Simulation summary

At the HSE level, AgBi<sub>5</sub>Ta<sub>4</sub>O<sub>18</sub> (Pmc2<sub>1</sub>, #26) shows a conventional cell volume (56 atoms) of 781.2 Å³.

According to HSE, Zr2Pt2GaBi (I-42d) has a conventional cell volume (24 atoms) of 507.5 Å³.

At the MACE-MPA-0+D3(BJ) (machine-learned potential) level, CuAu-ordered CuInS<sub>2</sub> shows a conventional cell volume of 84.45 Å³, a number of formula units Z of 1 and a volume per atom of 21.11 Å³.

According to optB88-vdW, Zr<sub>2</sub>CoNiBi<sub>2</sub> (P-4m2, #115) has a conventional cell volume (6 atoms) of 121.8 Å³ and a volume per atom of 20.29 Å³.

According to DFT-LDA, MgGeO2 (Cm) has a conventional cell volume (16 atoms) of 183.8 Å³.

According to HSE, ordered Ga<sub>0.5</sub>Al<sub>0.5</sub>N (P3m1, #156) has a conventional cell volume of 43.52 Å³ and a number of atoms in the cell of 4.

At the r2SCAN+rVV10 level, K5Br4F (I4/mmm) shows a conventional cell volume of 644.6 Å³, a number of atoms in the cell of 20 and a volume per atom of 32.23 Å³.

At the PET-MAD-S 1.6 (machine-learned potential) level, Ti<sub>3</sub>Ge (Pm-3n, #223) shows a conventional cell volume (Z = 2) of 126.6 Å³.